Simulation summary

Task: estimate the r2SCAN meta-GGA result for Cs2BaGe4 (R3m).
Answer: unit cell volume (hexagonal axes) 761.9 Å³ and number of formula units Z 3

Q: What does rVV10 give for YInS3 (Cm)?
A: The unit cell volume (10 atoms) is 258.9 Å³ and the volume per atom is 25.89 Å³.

Task: estimate the r2SCAN+D4 result for Ta2Te (P4/nmm).
Answer: unit cell volume 130.7 Å³ and number of formula units Z 2

Task: estimate the rev-vdW-DF2 result for Li2CaB3 (Cmcm).
Answer: unit cell volume (24 atoms) 307.2 Å³

Task: estimate the r2SCAN meta-GGA result for CaPdGe2 (Cmcm).
Answer: unit cell volume 306.3 Å³ and number of formula units Z 4

Task: estimate the r2SCAN meta-GGA result for hexagonal Sc3In (P63/mmc).
Answer: unit cell volume (8 atoms) 185.7 Å³ and volume per atom 23.22 Å³

Q: What does r2SCAN meta-GGA give for Mg3Pd5 (Pbam)?
A: The unit cell volume is 245.8 Å³, the number of formula units Z is 2 and the volume per atom is 15.36 Å³.

Q: What does DFT-LDA give for CuAgCdGeTe4 (I-4)?
A: The unit cell volume is 468.6 Å³ and the number of formula units Z is 2.

Task: estimate the r2SCAN meta-GGA result for CsCl-type ThSb.
Answer: unit cell volume 58.20 Å³ and number of atoms in the cell 2

Q: What does rev-vdW-DF2 give for MoS2 (P-62c)?
A: The unit cell volume (42 atoms) is 783.7 Å³.

Q: What does MACE-MPA-0 (machine-learned potential) give for HfRuFeSi (Imm2)?
A: The unit cell volume is 110.6 Å³ and the number of atoms in the cell is 8.

Task: estimate the PET-MAD-S 1.6 (machine-learned potential) result for GaB4N5 (R3m).
Answer: unit cell volume (hexagonal axes, 30 atoms) 206.9 Å³

Task: estimate the r2SCAN meta-GGA result for GdCuF6 (R-3m).
Answer: unit cell volume (hexagonal axes) 267.9 Å³, number of formula units Z 3 and volume per atom 11.16 Å³

Q: What does r2SCAN+rVV10 give for Tl2MnGeTe4 (I-42m)?
A: The unit cell volume (Z = 2) is 495.4 Å³ and the volume per atom is 30.96 Å³.

Task: estimate the r2SCAN+SOC result for TaGe2 (I4/mmm).
Answer: unit cell volume 96.48 Å³ and number of atoms in the cell 6

Q: What does DFT (PBE) give for HfTaVO6 (P42nm)?
A: The unit cell volume is 212.4 Å³ and the number of atoms in the cell is 18.

Q: What does SevenNet-l3i5 (machine-learned potential) give for Ga4Al2N3AsP2 (R3)?
A: The unit cell volume (hexagonal axes, Z = 3) is 574.6 Å³ and the volume per atom is 15.96 Å³.

Q: What does DFT (PBEsol) give for FeB (Cmcm)?
A: The unit cell volume is 61.79 Å³ and the number of formula units Z is 4.

Task: estimate the PET-MAD-S 1.6+D3(BJ) (machine-learned potential) result for Zn3PI3 (Pm).
Answer: unit cell volume 202.7 Å³, number of atoms in the cell 7 and volume per atom 28.95 Å³

Task: estimate the r2SCAN meta-GGA result for La2MgGe3 (Pnma).
Answer: unit cell volume 606.5 Å³ and number of atoms in the cell 24

Task: estimate the r2SCAN meta-GGA result for ZrNb2C2 (Immm).
Answer: unit cell volume (Z = 2) 141.6 Å³ and volume per atom 14.16 Å³

Q: What does r2SCAN meta-GGA give for Cs2Rb4O (I4/mmm)?
A: The unit cell volume is 1066 Å³ and the number of atoms in the cell is 14.

Task: estimate the r2SCAN+rVV10 result for PbFCl-type ZrOS.
Answer: unit cell volume (6 atoms) 82.08 Å³

Task: estimate the HSEsol result for Ti4VCo (P4/mmm).
Answer: unit cell volume (6 atoms) 86.32 Å³